First-principles data

formula  symmetry  case  functional  remark  result  measured
hexagonal KZnSb(11-20) surface  P-6m2, no. 187  film thickness 6.7 Å  PET-OMat-S (machine-learned potential)  -  surface energy γ 0.3 J m-2  -
Bi3W2SbO12  P1  -  r²SCAN  -  Vzz(Sb) -37.9 ×10²¹ V/m²; Sb quadrupolar asymmetry parameter ηQ 0.27; magnitude of e²qQ/h at the Sb site 498 MHz; position of the highest-frequency peak in the antimony NQR spectrum 147 MHz  -
melt-quenched amorphous Al2O3  -  manganese-for-aluminum substitution (MnAl), averaged over sites  HSE06  this method missed its lab check; a learned potential made the glass  ε_vert(+1→0) − E_VBM 2.91 eV; E_CBM − ε_vert(+1→0) 2.55 eV; ε_vert(0→-1) − E_VBM 4.94 eV; E_CBM − ε_vert(0→-1) 0.52 eV; ε_vert(-1→0) − E_VBM 1.32 eV; E_CBM − ε_vert(-1→0) 4.14 eV  -
orthorhombic barium magnesium fluoride  Cmc21, no. 36  electrons as charge carriers  HSE06 + SOC  -  absolute Seebeck coefficient S(T = 900 K) at doping level N = 1e+18 cm⁻³ -555 μV K⁻¹; absolute Seebeck coefficient S(T = 900 K) at doping level N = 1e+19 cm⁻³ -358 μV K⁻¹; absolute Seebeck coefficient S(T = 900 K) at doping level N = 1e+20 cm⁻³ -173 μV K⁻¹  -
monoclinic TiRh2Al3  Pm, no. 6  -  LDA  -  volume 14 Å³ per atom  -
monoclinic C7H3BaNO4  C2/c, no. 15  -  r2SCAN+rVV10  -  number of electrons in occupied 2p states per N atom 3.6; VBM-referenced center of mass of the occupied N 2p partial DOS -3.33 eV; number of electrons in occupied 1s states per H atom 0.7; VBM-referenced center of mass of the occupied H 1s partial DOS -5.59 eV  -
Ni3Sn  P63/mmc  -1.6% biaxial strain in the (10-10) plane  HSE06  -  wavenumber of the lowest-lying optical phonon at the Brillouin zone centre (negative if imaginary) 98.93 1/cm  -
monoclinic C10H18OS4  P21, no. 4  -  r2SCAN+rVV10 shifted to the HSE06 gap  -  RI at 589 nm (along a) 1.71; index of refraction at 589 nm for light polarized perpendicular to the ab-plane 1.76; refractive index along the b axis at 589 nm 1.80  -
K2SnSb2  Ibam  -  r2SCAN+rVV10  -  ρ_calc 3.71 g/cm³; atomisation energy per atom 2.62 eV/atom  -
roquesite (copper indium sulfide)  -  (001)-plane biaxial strain: +3%, cell clamped out of plane  GW (G₀W₀@HSE06)  -  theoretical band gap 0.9 eV  unstrained CuInS2 (I-42d): band gap 1.56 eV
tetragonal HoB2C2  P4/mbm, no. 127  -  r²SCAN  metallic, and in good metals electrons carry most of the heat  κe (Wiedemann–Franz, 300 K) 43 W m-1 K-1; ratio of bulk modulus to shear modulus 1.41; longitudinal wave velocity 7.29 km s⁻¹; transverse acoustic velocity 4.40 km s⁻¹; Debye sound velocity vD 4.86 km s⁻¹; Debye temperature 672 K; κ_min 1.9 W m-1 K-1  -
PdTe0.75Bi0.25  P63/mmc, no. 194  statistically disordered mixed crystal  r²SCAN  -  volume 22 Å³ per atom  -
orthorhombic Ba2ZnHfS5  Cmc21, no. 36  -  r2SCAN + SOC  The undoped crystal's own electrons and holes change the coefficient by 10 μV/K or more up to 10¹⁸ per cm³ at 900 K, and the second set's often at heavier doping and lower temperature too. Those values hang on the gap, and on giving electrons and holes the same relaxation time. r2SCAN usually makes a gap too narrow. HSE06 gives these bands a gap of 1.90 eV  conductivity-to-relaxation-time ratio (undoped, a direction, 900 K) 0.0046 ×10¹⁸ per Ω m s; conductivity-to-relaxation-time ratio (undoped, b direction, 900 K) 0.00035 ×10¹⁸ per Ω m s; c-axis electrical conductivity per relaxation time σ/τ of the undoped material at 900 K 0.0013 ×10¹⁸ per Ω m s  -
cubic Sr3Ni4Sb4  I-43m, no. 217  121Sb Mössbauer resonance  r²SCAN  -  Sb isomer shift δ (vs. InSb) 1.49 mm/s; quadrupole coupling eQV_zz at the Sb site -0.03 mm/s  -
rhombohedral Hf2Mn3Ge  R-3m, no. 166  -  r²SCAN  -  Mn–Mn nearest-neighbor distance 2.54 Å; distance between the nearest manganese and germanium atoms 2.57 Å; distance between the nearest hafnium and manganese atoms 2.98 Å  -
Bi4Ta2O11  P-1  interstitial O  r2SCAN with HSE06 band edges  further charges may be stable  transition level (2+/-) above Ev 0.93 eV; transition level (2+/-) below Ec 3.13 eV; double acceptor level (-/2-) above Ev 1.09 eV; double acceptor level (-/2-) below Ec 2.97 eV  -
monoclinic TiVO4(010) surface  Cm, no. 8  TiVO4-terminated, with TiVO4 beneath  r2SCAN+U  -  V surface-atom displacement along the outward normal, referenced to the slab center -0.19 Å; Ti surface-atom displacement along the outward normal, referenced to the slab center -0.15 Å  -
SrSc2In2  P4/mbm  -  r²SCAN  -  volume 26 Å³ per atom  -
MgMnVS4  Imm2  at 300 K  r²SCAN  -  cubic anharmonic force as a percentage of the harmonic force at classical thermal displacements 20; 100 × τ_4ph⁻¹/τ_total⁻¹ for heat-carrying modes 5; coherences' conductivity κC as a percentage of total lattice thermal conductivity 6  -
BaLaAgSe2S  Cmcm  N on Se's site, in the growth that favours it most  r2SCAN+rVV10 with HSE06 band edges  further charges may be stable  E_form (EF at midgap) 3.50 eV  -
chalcopyrite magnesium silicon phosphide  -  -4.5% [110] uniaxial strain  GGA-PBEsol  -  theoretical minimum direct band gap 1.293 eV  unstrained MgSiP2 (chalcopyrite, I-42d): band gap 2.03 eV (298 K, pseudodirect, E perpendicular to c, photoconductivity)
rhombohedral Sn2Cd2ZnTe5  R3m, no. 160  -  r2SCAN+D3(BJ)-ATM  -  theoretical minimum direct band gap 1.132 eV  -
MgZrSb2  P-3m1  Cu substituting for Mg, 1 in 9  vdW-DF-cx  doubtful: it includes the strain energy of another functional's geometry  substitutional energy 1.2 eV  -
rhombohedral HgCdCl2  R-3m, no. 166  -  r2SCAN+rVV10  -  average volume of mercury atoms by Bader partitioning 39.8 Å^3; average volume of cadmium atoms by Bader partitioning 15.5 Å^3; average volume of chlorine atoms by Bader partitioning 27.7 Å^3  -
orthorhombic ZnSbI  Cmcm, no. 63  -  r2SCAN+rVV10  -  theoretical band gap 0.8 eV  -
tetragonal Ti6NiCu  I4/mmm, no. 139  -  r²SCAN  -  volume 15 Å³ per atom  -
3C-silicon carbide  -  silicon-site vacancy (VSi)  HSE06  v_Si(+1) can rearrange into a lower defect; v_Si can rearrange into a lower defect  donor level (+/0) above Ev 0.07 eV; donor level (+/0) below Ec 2.16 eV  -
tetragonal Ti3Cu4  I4/mmm, no. 139  -  r²SCAN  -  unscreened intraband plasma energy 3.29 eV; minimum principal-axis bare plasma energy ħω_p,min 1.83 eV; lowest bulk plasmon energy 14.67 eV; total solar absorptance of an opaque surface 45 %; visible transmittance T_vis at a film thickness of 10 nm 19 %; spectral width of the hyperbolic regime 0.00 eV  -
cubic LiZrIrSi  F-43m, no. 216  -  HSE06  without LO-TO splitting  highest-frequency Γ mode without LO–TO splitting 424 1/cm  -
monoclinic Mg2TiTaN4  P2/m, no. 10  -  r²SCAN  -  elastic tensor component C11 505 GPa; elastic tensor component C12 108 GPa; elastic tensor component C13 87.0 GPa; elastic tensor component C22 504 GPa; elastic tensor component C23 90.2 GPa; elastic tensor component C33 443 GPa  -
orthorhombic Rb2PdI2Br2  Pmm2, no. 25  -  r2SCAN+rVV10  -  E_f -1.2 eV/atom  -
tetragonal Pt4Ag  I4/m, no. 87  -  HISS+SOC  -  density of electronic states g(E) within roughly 0.2 eV on either side of the Fermi level 0.572 states/eV per atom  -